First-principles data

Formula	Method	Threshold energy for interband transitions to give ε″ = 1 (most conductive or averaged polarisation) [eV]	Energy ħω_pl of the lowest plasma resonance (highest-conductivity or mean polarisation) [eV]
NaCl-type ThN	r²SCAN, for the best-conducting or the mean polarisation	1.28	2.72